First-principles data

Mn2Te2Se (space group R-3m) by r2SCAN+rVV10 → density of states at the Fermi level with spin-orbit coupling 0.30 per eV per atom
CaPd2Au (space group R-3m) by r2SCAN meta-GGA → density of states at the Fermi level with spin-orbit coupling 0.40 per eV per atom
W2Co3Rh3 (space group Pm) by r2SCAN meta-GGA → density of states at the Fermi level with spin-orbit coupling 0.56 per eV per atom, atomisation energy per atom including spin-orbit effects 5.69 eV/atom
LaMg2PtGa (space group I4mm) by r2SCAN meta-GGA → density of states at the Fermi level with spin-orbit coupling 0.62 per eV per atom
CaIn4SnS8 (space group R3m) by r2SCAN+rVV10 → density of states at the Fermi level with spin-orbit coupling 0.22 per eV per atom
BiAlRhO6 (space group P-31c) by r2SCAN meta-GGA → density of states at the Fermi level with spin-orbit coupling 0.27 per eV per atom
La4Bi2AsS (space group Imma) by r2SCAN+rVV10 → density of states at the Fermi level with spin-orbit coupling 0.37 per eV per atom
Ti4Ru7Sb6 (space group Im-3m) by r2SCAN meta-GGA → density of states at the Fermi level with spin-orbit coupling 0.63 per eV per atom